Formula & Space group & Theory & Result \\
\hline
β1-trinickel silicide & - & revTPSS & cell volume V 41.24 Å³; number of atoms in the cell 4 \\
GaAlSe3 (gallium aluminum selenide) & Cm & GGA-PBE & volume of the conventional unit cell 464.8 Å³; number of atoms in the cell 20 \\
ScZr5O6 & P-62m & r²SCAN & volume of the unit cell (12 atoms) 153.7 Å³ \\
Rb2As2Te & P21 & HSE & cell volume V 376.8 Å³; number of formula units Z 2 \\
OsBe4Si (osmium beryllium silicide) & F-43m & r²SCAN & unit cell volume (Z = 4) 216.0 Å³ \\
K5PtCuO2 (potassium platinum copper oxide) & P4/mmm & MACE-MPA-0 (machine-learned potential) & cell volume 272.7 Å³; number of atoms in the cell 9 \\
Ta-Nb-Co-Ag compound TaNbCo2Ag4 & P-4m2 & GGA-PBEsol & cell volume 119.4 Å³; number of atoms in the cell 8; volume per atom 14.93 Å³ \\
Ta5VCN5 & P3m1 & BEEF-vdW & volume of the unit cell (12 atoms) 128.9 Å³ \\
Hf2Sn & P63/mmc & r²SCAN & volume of the unit cell (Z = 2) 127.9 Å³ \\
Hf-Zr-Pd-In compound HfZrPd12In2 & I4/mmm & HSE & cell volume (32 atoms) 510.5 Å³ \\
W-Ni compound WNi3 & P4/mmm & OFR2 & conventional cell volume 46.94 Å³; number of atoms in the cell 4 \\
Cu2ZnI4 & I-42m & HSE & volume of the conventional unit cell 455.7 Å³; number of atoms in the cell 14 \\
LiTlSe (lithium thallium selenide) & P4/nmm & r²SCAN & unit cell volume 146.6 Å³; number of formula units Z 2 \\
La-Yb-Hf-Ir compound La8YbHf15Ir16 & P-4m2 & r²SCAN & volume of the conventional unit cell 901.2 Å³; number of atoms in the cell 40; volume per atom 22.53 Å³ \\
Li-Pd-Zn compound LiPd2Zn & Fm-3m & GGA-PBEsol & unit cell volume (Z = 4) 210.2 Å³; volume per atom 13.14 Å³ \\
Ba-In compound Ba5In2 & C2/c & r²SCAN & unit cell volume (Z = 4) 1362 Å³ \\
ZrSi7C8 & P3m1 & GFN1-xTB (tight binding) & volume of the conventional unit cell (Z = 1) 191.5 Å³ \\
CrGe3 (chromium germanide) & Cmmm & r²SCAN & cell volume (160 atoms) 3277 Å³; volume per atom 20.48 Å³ \\
GaAlN2H4 & P3m1 & r2SCAN+D4 & cell volume (8 atoms) 79.04 Å³; volume per atom 9.880 Å³ \\
Ni12Sb3As2 & P2/m & r2SCAN+rVV10 & unit cell volume (34 atoms) 437.6 Å³ \\
H4MnO2BrCl & Cm & GGA-PBE & conventional cell volume (Z = 2) 273.5 Å³ \\
Au2CuSb (gold copper antimonide) & P4/mmm & MS0 & volume of the unit cell 70.19 Å³; number of atoms in the cell 4; volume per atom 17.55 Å³ \\
indium monoselenide (InSe) & R3m & PET-MAD-S 1.6+D3(BJ) (machine-learned potential) & cell volume (hexagonal axes) 350.7 Å³; number of formula units Z 6 \\
LuMn2Te5 (lutetium manganese telluride) & P4/nmm & r²SCAN & unit-cell volume 497.4 Å³; number of formula units Z 2; volume per atom 31.09 Å³ \\
silicon (Si) & C2/m & DFT-LDA & volume of the unit cell (16 atoms) 325.1 Å³; volume per atom 20.32 Å³ \\
PtAu3Si (platinum gold silicide) & Cm & r²SCAN & unit-cell volume (Z = 2) 177.5 Å³ \\
Ag-Cu-Sn compound Ag3Cu3Sn2 & R-3m & MACE-MPA-0 (machine-learned potential) & cell volume V (hexagonal axes, 24 atoms) 409.6 Å³ \\
ScZr2C3 & I4/mmm & BLYP & cell volume V (Z = 2) 161.5 Å³ \\
LuCo2Ge2 (lutetium cobalt germanide) & I4/mmm & HSE & volume of the conventional unit cell 150.2 Å³; number of atoms in the cell 10; volume per atom 15.02 Å³ \\
RuNiSi4 (ruthenium nickel silicide) & P4/mmm & LAK & cell volume V (6 atoms) 84.89 Å³ \\
CuI2Cl & P21/m & DFT-LDA & volume of the conventional unit cell 213.2 Å³; number of atoms in the cell 8; volume per atom 26.66 Å³ \\
MgFe3Ni3P4 (magnesium iron nickel phosphide) & P-6m2 & r²SCAN & conventional cell volume (11 atoms) 130.8 Å³ \\